r2SCAN+rVV10 shifted to the HSE06 gap gives Gd(OH)2Br (space group No. 11) a refractive index at 589 nm normal to the bc plane of 1.89, a n (E ∥ b, λ = 589 nm) of 1.93 and a refractive index n in the crystallographic c direction at λ = 589 nm of 1.95.
r2SCAN+rVV10 shifted to the HSE06 gap gives Cs2In6Ge3Te14 (space group No. 164) a RI at 589 nm (polarization ⊥ c) of 3.29 and a refractive index n in the crystallographic c direction at λ = 589 nm of 3.21.
r2SCAN shifted to the HSE06 gap gives Na3Tl(TeO3)2 (space group No. 147) a RI at 589 nm (polarization ⊥ c) of 2.03 and a refractive index n in the crystallographic c direction at λ = 589 nm of 1.89.
r2SCAN shifted to the HSE06 gap gives KHgBe2F8 (space group No. 12) a principal index of refraction at λ = 589 nm with vibration direction 16° from c of 0.77, a 589 nm refractive index along an indicatrix axis inclined at 12° to b of 0.94 and a refractive index at 589 nm in a direction 18° from the a axis of 1.67.